First-principles data

Compound, Symmetry, System, Theory, Remark, Result
BaSrRhPb, "R3m, no. 160", -, PBEsol+DMFT, -, γel 14.492 mJ/(mol K²)
Y6CoSe5, C2/m, -, r²SCAN, -, energy above the convex hull 0.0 meV atom⁻¹; cohesive energy 5.25 eV atom⁻¹; density of states at the Fermi level 0.38 per eV per atom; bare Sommerfeld coefficient 10.7 mJ/(mol K²); mass density 5.63 g/cm³
CuAu-ordered copper indium sulfide (CuInS2), -, -, r²SCAN, -, molar heat capacity at constant volume at 50 K 31.2 J/(mol K); molar heat capacity at constant volume at 100 K 57.2 J/(mol K); molar heat capacity at constant volume at 200 K 83.2 J/(mol K); molar heat capacity at constant volume at 298 K 91.6 J/(mol K); molar heat capacity at constant volume at 600 K 97.6 J/(mol K); molar heat capacity at constant volume at 1000 K 98.8 J/(mol K)
InSiS3, "P-31m, no. 162", -, r²SCAN+rVV10, -, molar heat capacity at constant volume at 50 K 24.5 J/(mol K); molar heat capacity at constant volume at 100 K 58.0 J/(mol K); molar heat capacity at constant volume at 200 K 93.5 J/(mol K); molar heat capacity at constant volume at 298 K 107.5 J/(mol K); molar heat capacity at constant volume at 600 K 120.0 J/(mol K); molar heat capacity at constant volume at 1000 K 123.0 J/(mol K)
YScP2, P4/mmm, -, GGA-PBEsol, -, directionally averaged linear coefficient of thermal expansion (CTE) at 300 K 9.634 ppm/K; thermodynamic Grüneisen parameter γth at 300 K 1.494; heat capacity Cp at 300 K 91.00 J/(mol K); entropy at 298.15 K 103.04 J/(mol K)
NaEuCu2F8, "I422, no. 97", -, r²SCAN, -, molar heat capacity at constant volume at 50 K 53 J/(mol K); molar heat capacity at constant volume at 100 K 133 J/(mol K); molar heat capacity at constant volume at 200 K 223 J/(mol K); molar heat capacity at constant volume at 298 K 258 J/(mol K); molar heat capacity at constant volume at 600 K 288 J/(mol K); molar heat capacity at constant volume at 1000 K 295 J/(mol K)
Ca4Ir8P7, "P2_1/m, no. 11", -, r²SCAN, -, energy above the convex hull 0.0 meV atom⁻¹; cohesive energy 5.69 eV atom⁻¹; density of states at the Fermi level 0.40 per eV per atom; bare Sommerfeld coefficient 18.1 mJ/(mol K²); mass density 9.94 g/cm³; ΔEf with SOC -0.987 eV atom⁻¹
Co2AlSi2, "P-3m1, no. 164", biaxially strained by -3% in the (0001) plane, PBEsol+DMFT, -, γel 3.435 mJ/(mol K²)
Ba2InGe2, P4/mbm, -, r²SCAN, -, energy above the convex hull 125 meV atom⁻¹; cohesive energy 3.40 eV atom⁻¹; density of states at the Fermi level 0.55 per eV per atom; bare Sommerfeld coefficient 6.50 mJ/(mol K²); mass density 5.73 g/cm³
AgZn2AlO4, "I-42m, no. 121", -, r²SCAN, -, molar heat capacity at constant volume at 50 K 37.6 J/(mol K); molar heat capacity at constant volume at 100 K 72.8 J/(mol K); molar heat capacity at constant volume at 200 K 125.6 J/(mol K); molar heat capacity at constant volume at 298 K 154.4 J/(mol K); molar heat capacity at constant volume at 600 K 185.6 J/(mol K); molar heat capacity at constant volume at 1000 K 194.4 J/(mol K)
Cs2Li2ThTe4, "C2/m, no. 12", -, r²SCAN+rVV10, -, vibrational contribution to the entropy at 50 K 86.4 J/(mol K); vibrational contribution to the entropy at 100 K 186.3 J/(mol K); vibrational contribution to the entropy at 200 K 316.8 J/(mol K); vibrational contribution to the entropy at 298 K 400.5 J/(mol K); vibrational contribution to the entropy at 600 K 553.5 J/(mol K); vibrational contribution to the entropy at 1000 K 666.9 J/(mol K)
SrPt6Al12, R-3m, -, r²SCAN, -, energy above the convex hull 79 meV atom⁻¹; cohesive energy 5.04 eV atom⁻¹; density of states at the Fermi level 0.12 per eV per atom; bare Sommerfeld coefficient 5.1 mJ/(mol K²); mass density 8.05 g/cm³; ΔEf with SOC -0.874 eV atom⁻¹
Y4GeTe4, "C2/m, no. 12", -, r²SCAN+rVV10, -, vibrational contribution to the entropy at 50 K 48.6 J/(mol K); vibrational contribution to the entropy at 100 K 143.1 J/(mol K); vibrational contribution to the entropy at 200 K 277.2 J/(mol K); vibrational contribution to the entropy at 298 K 362.7 J/(mol K); vibrational contribution to the entropy at 600 K 516.6 J/(mol K); vibrational contribution to the entropy at 1000 K 630.9 J/(mol K)
La2Ni4AgGe3, P-4m2, -, r²SCAN, -, energy above the convex hull 39 meV atom⁻¹; cohesive energy 4.65 eV atom⁻¹; density of states at the Fermi level 0.68 per eV per atom; bare Sommerfeld coefficient 16.0 mJ/(mol K²); mass density 7.98 g/cm³
Hf3ZrC2S2, "P3m1, no. 156", -, r²SCAN, -, energy above the convex hull 0.0 meV atom⁻¹; cohesive energy 7.25 eV atom⁻¹; density of states at the Fermi level 0.15 per eV per atom; bare Sommerfeld coefficient 2.88 mJ/(mol K²); mass density 9.88 g/cm³; ΔEf with SOC -1.504 eV atom⁻¹
Ho5Tl3, "P6_3/mcm, no. 193", -, r²SCAN, 4f levels left out, density of states at the Fermi level 1.03 per eV per atom; bare Sommerfeld coefficient 19.36 mJ/(mol K²); mass density 10.52 g/cm³; ΔEf with SOC -0.483 eV atom⁻¹
VFe4Ga3, "Fmmm, no. 69", -, r²SCAN, -, energy above the convex hull 134 meV atom⁻¹; cohesive energy 4.03 eV atom⁻¹; density of states at the Fermi level 0.39 per eV per atom; bare Sommerfeld coefficient 7.44 mJ/(mol K²); mass density 8.07 g/cm³
Ca2Pt3Sn, "R-3m, no. 166", -, r²SCAN, -, energy above the convex hull 39 meV atom⁻¹; cohesive energy 5.05 eV atom⁻¹; density of states at the Fermi level 0.46 per eV per atom; bare Sommerfeld coefficient 6.54 mJ/(mol K²); mass density 10.89 g/cm³; ΔEf with SOC -0.944 eV atom⁻¹
Ca2Co4B4ON, "Cmmm, no. 65", -, PBEsol+DMFT, -, γel 21.71 mJ/(mol K²)
Hf3Se4, "P6_3/m, no. 176", -, r²SCAN, -, energy above the convex hull 43 meV atom⁻¹; cohesive energy 5.55 eV atom⁻¹; density of states at the Fermi level 0.20 per eV per atom; bare Sommerfeld coefficient 3.29 mJ/(mol K²); mass density 8.30 g/cm³; ΔEf with SOC -1.381 eV atom⁻¹
La4As3Se, "Cmmm, no. 65", element: Se, "r²SCAN, harmonic", -, "upper-to-lower edge frequency ratio of the lowest phonon band gap (r2SCAN, 1 if no gap) 1; zero-point energy EZP from r2SCAN phonons 22.9 meV atom⁻¹; r2SCAN vibrational entropy at 298 K 316.0 J/(mol K); mean vibration frequency of selenium atoms with the r²SCAN meta-GGA 130 1/cm; r²SCAN average force constant of selenium 82 N/m; square root of the one-axis MSD of selenium atoms at 0 K calculated with the r²SCAN functional 0.0421 Å"
AgCu4CoSn2, Pmm2, "+2% biaxial strain in the (010) plane, other dimensions held", PBEsol+DMFT, -, γel 32.272 mJ/(mol K²)
(101) TaRh surface, "P4/mmm, no. 123", 4.6 Å thin film, PBEsol+DMFT, -, γel 6.574 mJ/(mol K²)
ScPd7Au4, "P-1, no. 2", -, r²SCAN, -, energy above the convex hull 13 meV atom⁻¹; cohesive energy 4.24 eV atom⁻¹; density of states at the Fermi level 0.33 per eV per atom; bare Sommerfeld coefficient 9.2 mJ/(mol K²); mass density 13.63 g/cm³; ΔEf with SOC -0.376 eV atom⁻¹